At the r²SCAN+U level, calcium manganate in No. 62 shows a maximum altermagnetic spin splitting of 0.19 eV, an average altermagnetic spin splitting of 0.028 eV and an energy gain of the most stable altermagnetic configuration over the lowest non-altermagnetic one of 0.5 meV per magnetic atom.